* Ga2SeS (space group No. 160), +1% biaxial strain in the (0001) plane: BLYP+D3(BJ) calculated bandgap energy 1.09 eV
* AlBO3 (space group No. 15): DFT (r2SCAN) calculated bandgap energy 5.69 eV
* AgPt5 (space group No. 12): HSE03 calculated bandgap energy 0.00 eV
* CrSiAsO (space group P4/nmm): hybrid DFT (HSE06) calculated bandgap energy 0.00 eV
* AcCd2BiO6 (space group No. 146), R3 order with 62% unlike pairs: B1WC calculated bandgap energy 1.91 eV
* Cu3(TeO3)2F2 (space group No. 12): hybrid DFT (HSE06) calculated bandgap energy 3.15 eV
* H-phase Ti2AlN, +0.5% biaxial strain in the (0001) plane: hybrid DFT (HSE06) calculated bandgap energy 0.00 eV; vs observed: unstrained Ti2AlN (MAX phase, P63/mmc): band gap 0 eV (a metal, no gap)
* BaC2 (space group No. 15): hybrid DFT (HSE06) calculated bandgap energy 3.29 eV
* Pr3Ga3Ge2O10S3 (space group No. 190), on the r2SCAN structure: mTASK (remark: 4f levels left out) calculated bandgap energy 4.89 eV
* RbBa2P5O15 (space group No. 7): optB88-vdW calculated bandgap energy 5.25 eV
* Ca9SiSb2N2 (space group No. 164), start: r²SCAN: GW (G₀W₀@r2SCAN) calculated bandgap energy 0.90 eV
* Fr4Br3Cl (space group No. 221): hybrid DFT (HSE06) calculated bandgap energy 5.07 eV
* CaLa2GeO6 (space group No. 148): DFT (PBEsol) calculated bandgap energy 4.29 eV
* CuSn2 (space group No. 225), on the lattice of IrSn2: hybrid DFT (HSE06) calculated bandgap energy 0.00 eV
* HoBi2O4Cl (space group P4/mmm): GW (G₀W₀@r2SCAN) (remark: 4f levels left out) calculated bandgap energy 2.90 eV
* Sc4P2SbAsO16 (space group No. 71): DFT (r2SCAN) calculated bandgap energy 1.54 eV